First-principles data

According to r2SCAN+rVV10 with HSE06 band edges, the point defect H_i in tetragonal barium triselenide [P-421m, No. 113] (growth conditions most conducive to defect formation) (remark: further charges may be stable) has a ΔEf(q = +1) with the Fermi energy at the VBM of 0.60 eV, a ΔEf(q = 0) with the Fermi energy at the VBM of 1.67 eV and a ΔEf(q = -1) with the Fermi energy at the VBM of 2.62 eV. According to HSE06 with spin–orbit coupling, holes in LiAsF6 [R-3] (remark: The holes are so heavy that they may hop rather than move in bands, which the calculation assumes) has a Seebeck coefficient (1e+18 cm⁻³ doping, 900 K) of 966 μV/K, a Seebeck coefficient (1e+19 cm⁻³ doping, 900 K) of 769 μV/K, a Seebeck coefficient (1e+20 cm⁻³ doping, 900 K) of 571 μV/K and a Seebeck coefficient (1e+21 cm⁻³ doping, 900 K) of 372 μV/K. According to PBE0, pyrochlore Y2Hf2O7 [Fd-3m] (remark: without LO-TO splitting) has a highest phonon wavenumber at q = 0 (without LO–TO splitting) of 807 cm⁻¹. According to mBEEF, tetragonal intermetallic Zr3Cu2 [I4/mmm, No. 139] has a ΔEf of -0.11 eV/atom. According to DFT-PBEsol, Sr2CdO3 [Immm] has a bulk modulus K of 90 GPa. At the DFT-r2SCAN level, HgMn4PaS8 [R3m] shows an average volume per atom of 21.4 Å³ per atom. At the r2SCAN+U level, monoclinic Sr2LuWO6 (strontium lutetium tungsten oxide) [C2/m, No. 12] shows a hole eff. mass (2° from c) of 3.5 m₀, a m*h,b of 3.7 m₀ and a hole effective mass at 2° from the normal to the bc plane of 43 m₀. According to Boltzmann equation in r2SCAN, cubic ordered Hg0.5Cd0.5In2Se4 [F-43m, No. 216] (temperature: 300) has a direction-averaged lattice contribution to the thermal conductivity at 300 K from Boltzmann transport theory at the r2SCAN level of 1.37 W m⁻¹ K⁻¹, a lattice contribution to the thermal conductivity along the least conducting axis at 300 K, calculated by solving the BTE with the r²SCAN functional of 1.37 W m⁻¹ K⁻¹, a κL,max/κL,min at 300 K (r2SCAN, BTE) of 1.00, a r2SCAN BTE mode-averaged phonon linewidth normalized by frequency at 300 K of 4.34 % and a relative coherence contribution to the lattice thermal conductivity at 300 K (BTE, r2SCAN) of 18.21 %. At the DFT-HSE06 level, FeSi-type RuSi [P213] (+1.6% uniaxial strain along [110]) shows an average volume per atom of 12.9 Å³ per atom. At the DFT-HSE06 level, tetragonal Cs3FeBr5 (cesium iron bromide) [I4/mcm, No. 140] shows a calculated widest band gap in the vicinity of the Fermi level of 3.411 eV, a calculated E_gap (HOMO-LUMO) of 3.411 eV and a maximum site-projected spin moment of 3.618 μB. At the r2SCAN+U level, orthorhombic NaMn2CrF8 (sodium manganese chromium fluoride) [Cmmm, No. 65] shows an energy above hull (E_hull) of 15 meV/atom and a density of 3.66 g/cm³. At the r2SCAN+U level, Mg14CoFeO16 [P4/mmm] shows a Mg RMS displacement per axis at 298 K of 0.064 Å, a Co RMS displacement per axis at 298 K of 0.060 Å, a Fe RMS displacement per axis at 298 K of 0.061 Å and an O RMS displacement per axis at 298 K of 0.064 Å.